Ce3Ga2B12 in I4/mmm
functional: r²SCAN
remark: the magnetic order is undecided
total magnetic moment: 0.00 μB per formula unit

C12H36Br2P4Tc in I-42m
functional: rVV10
remark: another spin order may be lower
magnetic moment: 1.00 μB/formula unit

rhombohedral AgCo in R-3m
functional: r²SCAN
remark: another spin order may be lower
total magnetic moment: 1.85 μB per formula unit

orthorhombic YMgCH in Pnma
functional: r2SCAN+rVV10
total spin moment: 0.00 μB/formula unit

cubic ZnNiAs in F-43m
functional: r²SCAN
net magnetic moment: 0.00 μB per formula unit

Ga2AlS3Cl3 in P1
functional: GGA-PBE
magnetic moment: 0.00 μB/formula unit

tetragonal NbTaMnO6 in P42nm
functional: GGA-PBEsol
remark: other calculations of this phase find no net moment
total magnetic moment per formula unit: 5.00 μB

tetragonal Ni4Pt4RuFe in P4mm
functional: r²SCAN
remark: another spin order may be lower
magnetic moment: 7.74 μB per formula unit

orthorhombic SiTeO5 in Fddd
functional: r2SCAN+rVV10
total spin moment: 0.00 μB per formula unit

Mg4ZnSe5 in R3m
functional: HSE06+D3
total magnetic moment: 0.00 μB per formula unit

tetragonal Au2MgSiTe4 in I-42m
functional: r2SCAN+rVV10
net magnetic moment: 0.00 μB per formula unit

tetragonal Cu2SrSi2 in I4/mmm
functional: r²SCAN
net moment: 0.00 μB/formula unit

L12 Cu3Pd
functional: GGA-PBEsol
magnetic moment per formula unit: 0.00 μB

orthorhombic NiCoFe2B2 in Pma2
functional: GGA-PBEsol
remark: another spin order may be lower
total spin moment: 4.27 μB/formula unit

monoclinic VZr2HfTe8 in P2/m
functional: r2SCAN+D3(BJ)
remark: another spin order may be lower
total magnetic moment: 1.49 μB per formula unit

orthorhombic FeTlO3 in Pnma
functional: r²SCAN
magnetic moment: 0.00 μB/formula unit

orthorhombic V3Ca5O12 in P212121
functional: r2SCAN+U
remark: the magnetic order is undecided
magnetic moment per formula unit: 0.00 μB

GaPN2 in Pc
functional: HSE
total magnetic moment: 0.00 μB per formula unit

tetragonal Li5Sb4 in I4/mmm
functional: r2SCAN+rVV10
M_tot per f.u.: 0.00 μB

orthorhombic HgFeCd2Te4 in Pmm2
functional: optB88-vdW+U
magnetic moment: 0.00 μB/formula unit

Cu2Co3SnS8 in R-3m
functional: r2SCAN+rVV10
M_tot per f.u.: 0.00 μB

tetragonal IrFe4 in I4/m
functional: HISS
magnetic moment: 12.83 μB per formula unit

CoAs2O6 in P-31m
functional: DFT-LDA
remark: not the ground state
total spin moment per formula unit: 3.00 μB

tetragonal Nb13Ba4RbO22 in I4mm
functional: r²SCAN
magnetic moment: 0.00 μB per formula unit